DFT results

Crystal  Symmetry  Case  Method  Remark  Result  measured
monoclinic K3Bi2ScTe6  C2/m  -  r2SCAN+rVV10  -  conduction-band effective mass 0.72 m₀  -
InZrTe  P4/nmm  -  LDA  -  calculated VBM–CBM gap 0.00 eV  -
rhombohedral Li4NCl  R-3m  holes  HSE06 with spin–orbit coupling  -  thermopower S with 1e+18 carriers/cm³ at 300 K 656 μV/K; thermopower S with 1e+19 carriers/cm³ at 300 K 458 μV/K; thermopower S with 1e+20 carriers/cm³ at 300 K 261 μV/K; thermopower S with 1e+21 carriers/cm³ at 300 K 78 μV/K  -
rhombohedral cadmium sulfide (CdS)  R3m  (11-20)-oriented surface, 4.1 Å slab  r2SCAN+D3(BJ)  -  calculated VBM–CBM gap 2.66 eV  bulk CdS (hexagonal (greenockite)): band gap = 2.42 eV (direct)
Gd2Si2O7  C2/m  -  HSE06  -  lowest optical phonon frequency at Γ (imaginary shown as negative) 78.11 cm-1  -
orthorhombic Ba2PdSe  Cmcm  -  r2SCAN+rVV10  -  V/N 33.5 Å³ per atom  -
orthorhombic CaAgVO4  Pnma  -  r2SCAN  -  total (electronic + ionic) dielectric constant 11.6  -
monoclinic tin sesquioxide (Sn2O3)  C2/m  -  r2SCAN+rVV10 shifted to the HSE06 gap  -  calculated energy difference ΔE (absorption onset minus band gap) 0.60 eV; direct absorption edge (α = 10 μm⁻¹) 2.70 eV; optical absorption coefficient for vertical transitions at a wavelength of 589 nm 0.00 per μm; ideal solar cell efficiency for a 0.5 μm thick absorber with direct absorption only 7.5 %  -
monoclinic Ni7Ge3  C2/m  -  r2SCAN  -  formation enthalpy -0.22 eV atom⁻¹  -
La2GeTe4  C2/m  (100) surface  r2SCAN+rVV10  -  surface energy per unit area 0.21 J/m2  -
NiZnGa  P42/mmc  -  HSE06  -  K0 112 GPa  -
monoclinic NaMn(AsO4)(CO3)  P2_1  -  r2SCAN+U  -  C–O nearest-neighbor distance 1.22 Å; As–O nearest-neighbor distance 1.67 Å; Mn–O nearest-neighbor distance 1.86 Å; Na–O nearest-neighbor distance 2.26 Å  -
tetragonal AgCu2PS4  I-42m  -  r2SCAN  -  no 2.832; refractive index for light polarized along the c axis 2.831  -
spinel cadmium indium sulfide  -  temperature: 600 K  r2SCAN  -  median MFP of heat-carrying phonons 62 nm; median phonon group velocity (heat-carrying modes) 2.6 km s⁻¹; median τ of heat-carrying phonons 29 ps  -
Co5Se8  F-43m  -  r2SCAN  -  magnetic moment 0.10 μ_B/atom  -
orthorhombic Ni3B(010)/trigonal HfSe2(0001)  -  -  r2SCAN+rVV10 with HSE06 band edges  this method failed a lab check: a barrier's change between two metals on one substrate  Schottky barrier to the conduction band 0.20 eV; Schottky barrier to the valence band 0.80 eV  -
elpasolite Rb2KFeF6(100)  -  terminated by F over 2 Rb, from the bulk band edges  HSE06  -  conduction band minimum below the vacuum level 2.33 eV  -
Ag2MgGaF7 weberite  -  holes  r2SCAN with spin–orbit coupling  The holes are so heavy that they may hop rather than move in bands, which the calculation assumes  thermopower S with 1e+18 carriers/cm³ at 600 K 858 μV/K; thermopower S with 1e+19 carriers/cm³ at 600 K 659 μV/K; thermopower S with 1e+20 carriers/cm³ at 600 K 460 μV/K; thermopower S with 1e+21 carriers/cm³ at 600 K 260 μV/K  -
MnFe4Pt3  Pm  +2% biaxial strain in the (001) plane, other dimensions held  PBEsol  -  mean NN distance 2.534 Å; minimum first-shell coordination distance d_min of Mn 2.502 Å; longest Mn bond length in the first coordination shell 2.750 Å  -
Zr3PtB3  R-3m  -  r2SCAN  -  magnetic moment 0.00 μ_B/atom  -
orthorhombic ZnGa6Al  Amm2  -  r2SCAN  -  main component Vzz of the EFG tensor at Zn 2.17 ×10²¹ V/m²; quadrupole asymmetry parameter for zinc 0.13; magnitude of the Zn quadrupole coupling constant 6.40 MHz; highest-frequency Zn NQR line 1.91 MHz; main component Vzz of the EFG tensor at Al 0.88 ×10²¹ V/m²; quadrupole asymmetry parameter for aluminum 0.57  -
rhombohedral Cs3TeO3F3  R3  chlorine dopant on an oxygen site, 1 in every 9 substituted  PBEsol  -  substitution energy E_sub 0.72 eV  -
vacancy-ordered double perovskite cesium tellurium chloride(331)  -  terminated by 2 Cl (out of CsCl3) over CsCl (out of CsCl3) and Te, from the bulk band edges  HSE06  -  conduction band minimum below the vacuum level 3.57 eV  -
RuSi2  Cmce  -  HSE06 with spin–orbit coupling  -  ni(600 K) 4.1e+14 cm^-3; ni(900 K) 5e+16 cm^-3  -